First-principles data

NiIn2 (space group Fddd) by r2SCAN → absorptive part of the interband relative permittivity at 3 eV 26, absorptive part of the interband relative permittivity at 5 eV 6.2
Ti3O5(SeO3) (space group P1) by r2SCAN+SOC → valence-band spin splitting 9 meV, spin splitting of the conduction band 0.00 meV, spin-splitting coefficient α for conduction electrons 0.06 eV Å
Sc2Mn3Si4 (space group P21/c) by r2SCAN → C44 74.0 GPa, C55 79.0 GPa, C66 111 GPa, C15 -7.6 GPa, C25 -13.6 GPa, C35 3.0 GPa
SeS (space group C2) by r2SCAN+SOC → 900 K conductivity-to-relaxation-time ratio (undoped) 0.00035 ×10¹⁸ per Ω m s
vacancy-ordered double perovskite K2PtBr6 by r2SCAN and r2SCAN+rVV10 (remark: has imaginary modes) → electronic part of the relative permittivity (εel) 4.06, index of refraction (n) 2.01, double refraction 0.000, optical reflectivity at photon energies below Eg 0.113, optical polarizability 32.2 Å³ per formula unit, maximum polar-mode LO frequency ωLO 244 1/cm
SnNbS2 (space group P63/mmc) by PBEsol+SOC → ρa(300 K) 22 μΩ-cm, ρ (I ∥ c) at 300 K 66 μΩ-cm
BaPb(BO3)2 (space group R-3) by r2SCAN → B0 96 GPa
BPAs (89.2% As) (space group F-43m), randomly mixed alloy by HSE06 → calculated electronic band gap Eg with SOC included 1.78 eV, calculated bowing constant of the band gap 0.13 eV
HfZrZn17 (space group R3m) by r2SCAN → B0 112 GPa
SmBO3 (space group P-1), O(i) by r2SCAN with HSE06 band edges (remark: further charges may be stable; 4f levels left out) → acceptor ionization energy (0/-1) 2.00 eV, (0/-1) CTL below the CBM 4.97 eV, (-1/-2) CTL above the VBM 2.38 eV, (-1/-2) CTL below the CBM 4.58 eV
FeCoPt (space group Imm2) by r2SCAN → magnetic moment per atom 1.80 μB/atom
Pm-3m TbMg(110) on P42/mnm MgF2(110) by r2SCAN+rVV10 with HSE06 band edges (remark: this method failed a lab check: a barrier's change between two metals on one substrate; 4f levels left out) → n-SBH 2.02 eV, p-SBH 7.61 eV